compound, symmetry, case, theory, computed bandgap [eV]
ordered In0.5Al0.5Sb, "P-4m2, tetragonal", on the lattice of GaAlSb2, vdW-DF-cx, 0.89